Simulation summary

amorphous In0.53Al0.25Sn0.22Ox was studied in r²SCAN (remark: a learned potential made the glass), where its static relative permittivity equals 13.841. Conduction-band electrons in rhombohedral CaBi2ZrO6 [R3] was studied in HSE06 + spin-orbit coupling, where its Seebeck coefficient S at T = 300 K and doping concentration 1e+18 cm⁻³ equals -573 μV K⁻¹, its Seebeck coefficient S at T = 300 K and doping concentration 1e+19 cm⁻³ equals -376 μV K⁻¹, its Seebeck coefficient S at T = 300 K and doping concentration 1e+20 cm⁻³ equals -186 μV K⁻¹ and its Seebeck coefficient S at T = 300 K and doping concentration 1e+21 cm⁻³ equals -50 μV K⁻¹. Within r²SCAN, cubic CoNiZnGa [F-43m] is found to have a C_abs/V of a small sphere in water (400–700 nm) of 22 μm²/μm³ and a C_abs/V of a small sphere in water (700–1350 nm) of 5.3 μm²/μm³. The (100) surface of Cd2SnO4 [C2/m] (10.0 Å film) was studied in HISS+SOC, where its calculated lowest direct band-gap energy E_dir equals 3.072 eV. Within r²SCAN, CeIr3B2 [P6/mmm] is found to have a dNN(Ir–B) of 2.21 Å and a NN Ce–Ce separation of 3.05 Å. Within r²SCAN + spin-orbit coupling, conduction-band electrons in orthorhombic In5As3Se3 [Pmm2] (remark: The undoped crystal's own electrons and holes change the coefficient by 10 μV/K or more up to 10¹⁸ per cm³ at 600 K and up to 10¹⁸ at 900 K, and the second set's often at heavier doping and lower temperature too. Those values hang on the gap, and on giving electrons and holes the same relaxation time. r2SCAN usually makes a gap too narrow. HSE06 gives these bands a gap of 0.85 eV) is found to have a Seebeck coefficient S at T = 900 K and doping concentration 1e+18 cm⁻³ of -214 μV K⁻¹ and a Seebeck coefficient S at T = 900 K and doping concentration 1e+19 cm⁻³ of -156 μV K⁻¹. monoclinic Pd3Pt4Zn2 [C2/m] was studied in r²SCAN, where its spectral width of the hyperbolic regime equals 0.00 eV and its mean imaginary dielectric constant ε₂ due to interband transitions at wavelengths of 800 to 2500 nm equals 51. Suzuki-type Na6MnBr8 was studied in r²SCAN+U+rVV10, where its avg. Bader vol. (Na) equals 9.4 Å^3, its avg. Bader vol. (Mn) equals 12.5 Å^3 and its avg. Bader vol. (Br) equals 40.9 Å^3. La2Cu [I4/mmm] was studied in r²SCAN, where its formation energy per atom equals -0.08 eV atom⁻¹. Y6GeSe5 [C2/m] was studied in r²SCAN, where its R at λ = 450 nm equals 23 %, its R at λ = 550 nm equals 19 %, its R at λ = 633 nm equals 10 % and its R at λ = 650 nm equals 12 %. rhombohedral Sc2NbFe9 [R-3m] was studied in r²SCAN, where its Sc-3d N(EF) per eV per Sc atom equals 0.35, its Nb-4d N(EF) per eV per Nb atom equals 0.67 and its Fe-3d N(EF) per eV per Fe atom equals 0.40. V_Pt[0] (11-fold site) in hexagonal Pt2Zn3Sn2 [P63/mmc] (supercell of 42 atoms) was studied in r²SCAN+SOC, where its electronic DOS in a window of about ±0.4 eV centered on the Fermi energy equals 0.265 states/eV per atom. Within r²SCAN+U, monoclinic RbK2NpBr6 [P21/c] is found to have a magnetization of 0.12 T. V_O in orthorhombic Ba3Sc(CO3)F7 [Cmcm] (Wyckoff position 8g (0.1, 0.59, 0.25)) was studied in HSE (remark: further charges may be stable), where its transition level ε(-2/-1) measured from the VBM equals 7.07 eV and its transition level ε(-2/-1) measured down from the CBM equals 0.07 eV. monoclinic InAl5As5Sb [Cm] (uniaxial [010] strain of +1.6%) was studied in HSE, where its calculated band gap Eg equals 1.74 eV. Within r²SCAN+rVV10, trigonal SrCa2As2 [P-3m1] is found to have a pressure coefficient of the band gap dE_g/dP of -35.0 meV/GPa, a calculated slope of Eg versus the natural logarithm of volume of 1.40 eV and a K of 40.1 GPa. Within r²SCAN, trigonal Rb6Hg3F14 [P3] is found to have a mean Bader effective charge QB of Rb of 0.92 e, a mean Bader effective charge QB of Hg of 1.40 e and a mean Bader effective charge QB of F of -0.69 e. Within r²SCAN+U, Sr2La2CoFeO8 [Pm] is found to have a net spin moment of 0.00 μB per atom. Within r²SCAN with HSE06 band edges, O_F in orthorhombic barium zinc fluoride (BaZnF4) [Cmc21] (4a position (0, 0.47, 0.36), optimal growth conditions for forming this defect) is found to have a midgap formation energy of 1.15 eV. orthorhombic MoNi2Pd5 [Pbam] was studied in r²SCAN, where its density of states at the Fermi level equals 0.76 per eV per atom. Within r²SCAN+rVV10 shifted to the HSE06 gap, orthorhombic Ag3NbCl8 [C222] is found to have a calculated absorption onset relative to the band gap of 0.01 eV, a direct absorption edge (α = 10 μm⁻¹) of 2.13 eV and a η_max of an ideal 0.5 μm thick solar cell (direct transitions only) of 23.5 %. Within HSE12s, orthorhombic Ta2NbWRu2 [Cmmm] is found to have an electronic DOS in a window of about ±0.2 eV centered on the Fermi energy of 0.358 states/eV per atom. RhPt3Si4 [Pm] was studied in r²SCAN, where its compression modulus equals 201 GPa. hexagonal K5LiBi2 [P63/mmc] was studied in r²SCAN + spin-orbit coupling, where its energy separation of the spin-split valence bands equals 0.00 meV, its spin-splitting parameter α of the valence band equals 0.00 eV Å, its conduction band spin-splitting energy equals 0.00 meV and its spin-splitting strength α in the conduction band equals 0.00 eV Å.